crystal	space group	functional	net magnetic moment [μB per atom]
Rb2Sc2NpSe6	C2/m	r²SCAN+rVV10	0.0